Simulation summary

AlScMgO4 [Imma] / HSE06 hybrid DFT / lowest optical phonon frequency at Γ (imaginary shown as negative) 162.3 cm^-1
ordered Ga0.5Al0.5P (100) [P-4m2] / HSE06, as a correction to r2SCAN+rVV10 / surface HSE06 ionization potential 5.97 eV / HSE06 electron affinity of the most stable surface 3.70 eV
In4NiCoCa2 [Amm2], at the lattice parameters of Ca2NiAuIn4 / GGA-PBEsol / lowest optical phonon frequency at Γ (imaginary shown as negative) 71.46 cm^-1
ZnHoCsSe3 [Cmcm] / r2SCAN+rVV10 (remark: 4f levels left out) / energy above the convex hull 0.0 meV per atom / calculated density 5.67 g/cc; vs experiment: density = 5.604 g/cm³ (orthorhombic, 153 K, calculated from lattice parameters)
AuCu6Rh [P4/mmm] / r2SCAN meta-GGA / imaginary part of the dielectric constant due to interband transitions at 3 eV 10 / imaginary part of the dielectric constant due to interband transitions at 5 eV 5.1
Ga3CoNb2 [P63/mmc] / r2SCAN meta-GGA / number of electrons in occupied 4p states per Ga atom 2.3 / occupied Ga 4p band center relative to the Fermi level -4.15 eV
RbMnN3O6 [R3] / r2SCAN+U / energy offset ΔE to the next same-spin valence band 0.00 eV
Sr2KTl3O4 [Cm] / HLE16 / CBM effective mass 0.72 m_e
Sn4AuPd3Ca2 [P-4m2] / r2SCAN meta-GGA / average Bader charge of Ca 1.46 e / average Bader charge of Pd -0.93 e / average Bader charge of Au -0.96 e / average Bader charge of Sn 0.21 e
HfLa3K3Se8 [R-3m] / r2SCAN+rVV10 / effective mass of holes in the a–b plane 0.77 m_e / hole eff. mass (c direction) 6.2 m_e
Al2InF9 [P321] / r2SCAN meta-GGA / number of electrons in occupied 2p states per F atom 5.7 / mean energy of the filled fluorine 2p states measured from the valence band edge -1.67 eV
GaAg3Ba4 [Pmm2] / r2SCAN meta-GGA / shortest Ag–Ga bond length 2.86 Å / d_NN(Ag–Ag) 2.93 Å / shortest Ba–Ag bond length 3.36 Å / shortest Ba–Ga bond length 3.41 Å
TiFe2Si [Fm-3m], (110) surface, 8.0 Å film / r2SCAN+rVV10 / electron work function 4.4 eV
a-SiO1.22N0.52/InGaAs2 / r2SCAN with hybrid band edges (remark: a learned potential made the glass; this method failed its lab check) / conduction band step from InGaAs2 to SiO1.22N0.52 3.582 eV / valence band step from SiO1.22N0.52 to InGaAs2 2.473 eV
Nb2Mg4O9 [P-3c1] / r2SCAN meta-GGA / B/G ratio 1.99 / longitudinal wave velocity 7.80 km/s / transverse speed of sound 4.28 km/s / average acoustic velocity 4.77 km/s / Θ_D 643 K / minimum lattice thermal conductivity 1.9 W/m-K
SnSiO3 [P2/c] / r2SCAN meta-GGA / energy above the convex hull 38 meV per atom / E_coh 5.63 eV/atom / calculated density 4.35 g/cc / SOC-corrected formation energy -2.330 eV/atom
ZnIn8Sn2 [C2/m] / r2SCAN meta-GGA / imaginary part of the dielectric constant due to interband transitions at 3 eV 5.5 / imaginary part of the dielectric constant due to interband transitions at 5 eV 1.2
CuCo2Hf3 [P4/mmm] / optB86b-vdW / E_form -0.3 eV/atom
Ta2Pb2O7 [C2/m] / M05-2X / computed band gap 7.0 eV
Mn2CrAsN [I-42m] / r2SCAN meta-GGA / average Bader charge of Cr 1.04 e / average Bader charge of Mn 0.98 e / average Bader charge of As -1.27 e / average Bader charge of N -1.73 e
Zn3Be2Se5 (11-20) [R3m], 7.7-Å-thick slab / sX-LDA / computed band gap 3.1 eV
Fm-3m Au(100) on R-3m NaInSe2(10-14) / r2SCAN+rVV10 / minimum interfacial distance 2.77 Å / interface dipole 1.03 eV
Fe4ZrHf2Si4 [Immm] / r2SCAN meta-GGA / Fe spin moment magnitude (with SOC) 2.19 Bohr magnetons
wolframite-type TaScO4 [P2/c], +1% uniaxial deformation along [100] / HSE06+BSE / binding energy of the lowest Q = 0 exciton 0.674 eV / lowest bright exciton energy 5.264 eV / index of refraction at 589 nm (excitons included) 2.267